{"compound": "stibnite (S3Sb2)", "method": "an optimally tuned hybrid (PBE-based)", "tuned share of exact exchange at short range [%]": 20.7, "spread of the Wannier function that it's tuned on [Å²]": 2.83}